Computed values

Formula  Symmetry  System  Theory  Refractive index  Birefringence  expt.
rhombohedral GdBiO₃  R3̄, no. 148  -  HSE06, on the structure from r2SCAN, of the electrons alone, at long wavelengths  2.171  0.072  -
tetragonal yttrium orthovanadate  I4₁/amd, no. 141  r²SCAN-relaxed geometry  r2SCAN with independent particles and r2SCAN's gap, at 589 nm  2.22  0.220  refractive index = 2.1 (tetragonal, single crystal, average index), size of the birefringence = 0.2268 (single crystal, at 589 nm, positive uniaxial)